tetragonal Ag2MgSnTe4 [I-42m] by r²SCAN+rVV10 and r²SCAN -> elastic modulus c11 52.0 GPa, elastic modulus c12 39.0 GPa, elastic modulus c13 37.8 GPa, elastic modulus c33 53.7 GPa, elastic modulus c44 17.0 GPa, elastic modulus c66 18.0 GPa
monoclinic ordered Ba1.5Sr0.5MgSi2O7 [Cm] by DFT-r2SCAN -> elastic modulus c46 -1.4 GPa
orthorhombic La4Rh2Ir [Fdd2] by DFT-r2SCAN -> elastic modulus c44 19.2 GPa, elastic modulus c55 20.3 GPa, elastic modulus c66 19.8 GPa
tetragonal Ba2ZnSe2F2 [P-4m2] by DFT-r2SCAN -> elastic modulus c11 102 GPa, elastic modulus c12 25.7 GPa, elastic modulus c13 40.6 GPa, elastic modulus c33 63.6 GPa, elastic modulus c44 36.0 GPa, elastic modulus c66 24.8 GPa
Mg2Si2As3P [C2] by DFT-r2SCAN -> elastic modulus c44 40.8 GPa, elastic modulus c55 28.0 GPa, elastic modulus c66 46.9 GPa, elastic modulus c15 -20.9 GPa, elastic modulus c25 4.3 GPa, elastic modulus c35 7.0 GPa
monoclinic HfPdGe [P21/m] by DFT-r2SCAN -> elastic modulus c46 1.9 GPa
monoclinic Y5ZrP6 [C2/m] by DFT-r2SCAN -> elastic modulus c46 20.9 GPa
TaNiAu [Imm2] by DFT-r2SCAN -> elastic modulus c44 110 GPa, elastic modulus c55 63.9 GPa, elastic modulus c66 132 GPa
cubic CaMgInGa [F-43m] by DFT-r2SCAN -> elastic modulus c11 62.3 GPa, elastic modulus c12 33.6 GPa, elastic modulus c44 12.1 GPa
monoclinic Sb2Se3 [P21/c] by r²SCAN+rVV10 -> elastic modulus c46 1.0 GPa
monoclinic C13H8Br3CuN2O [Pc] by r²SCAN+rVV10 -> elastic modulus c44 7.8 GPa, elastic modulus c55 5.5 GPa, elastic modulus c66 9.9 GPa, elastic modulus c15 -0.5 GPa, elastic modulus c25 1.5 GPa, elastic modulus c35 6.0 GPa
monoclinic Sr2CaSnSe4 [P2/m] by r²SCAN+rVV10 -> elastic modulus c46 14.5 GPa
monoclinic Ca2Ir2Zn3Ga [Cm] by DFT-r2SCAN -> elastic modulus c11 83.6 GPa, elastic modulus c12 41.5 GPa, elastic modulus c13 33.5 GPa, elastic modulus c22 133 GPa, elastic modulus c23 63.0 GPa, elastic modulus c33 61.0 GPa
tetragonal TmZnSn2 [P4/nmm] by DFT-r2SCAN -> elastic modulus c11 118 GPa, elastic modulus c12 58.0 GPa, elastic modulus c13 46.5 GPa, elastic modulus c33 96.2 GPa, elastic modulus c44 28.7 GPa, elastic modulus c66 54.1 GPa
monoclinic Ca3RuC4 [C2/m] by DFT-r2SCAN -> elastic modulus c46 6.9 GPa
orthorhombic ordered ScSe0.25S0.75 [Cmmm] by DFT-r2SCAN -> elastic modulus c11 171 GPa, elastic modulus c12 33.8 GPa, elastic modulus c13 96.5 GPa, elastic modulus c22 234 GPa, elastic modulus c23 34.4 GPa, elastic modulus c33 168 GPa
tetragonal Cu5AuGa2 [I4/mmm] by DFT-r2SCAN -> elastic modulus c11 200 GPa, elastic modulus c12 97.2 GPa, elastic modulus c13 143 GPa, elastic modulus c33 163 GPa, elastic modulus c44 76.1 GPa, elastic modulus c66 34.0 GPa
orthorhombic HfSnO4 [Cmmm] by DFT-r2SCAN -> elastic modulus c44 96.6 GPa, elastic modulus c55 111 GPa, elastic modulus c66 41.1 GPa
CuCd2InSe4 [Cm] by r²SCAN+rVV10 -> elastic modulus c44 15.4 GPa, elastic modulus c55 21.6 GPa, elastic modulus c66 14.5 GPa, elastic modulus c15 8.2 GPa, elastic modulus c25 -2.1 GPa, elastic modulus c35 -0.8 GPa
YPdAl [Pnma] by DFT-r2SCAN -> elastic modulus c44 60.9 GPa, elastic modulus c55 18.4 GPa, elastic modulus c66 28.5 GPa
tetragonal Sc3Pd2Al [P4/mmm] by DFT-r2SCAN -> elastic modulus c11 144 GPa, elastic modulus c12 78.7 GPa, elastic modulus c13 95.1 GPa, elastic modulus c33 88.5 GPa, elastic modulus c44 55.1 GPa, elastic modulus c66 57.5 GPa
beta-As2Te3 [R-3m] by r²SCAN+rVV10 -> elastic modulus c11 96.7 GPa, elastic modulus c12 21.7 GPa, elastic modulus c13 19.2 GPa, elastic modulus c33 31.7 GPa, elastic modulus c44 18.9 GPa, elastic modulus c14 -10.1 GPa
tetragonal Mg4CuAg [I422] by DFT-r2SCAN -> elastic modulus c11 74.9 GPa, elastic modulus c12 66.9 GPa, elastic modulus c13 32.4 GPa, elastic modulus c33 108 GPa, elastic modulus c44 28.5 GPa, elastic modulus c66 34.2 GPa
monoclinic Ba5YS6 [C2/m] by r²SCAN+rVV10 -> elastic modulus c11 91.5 GPa, elastic modulus c12 28.9 GPa, elastic modulus c13 38.5 GPa, elastic modulus c22 91.0 GPa, elastic modulus c23 37.8 GPa, elastic modulus c33 80.9 GPa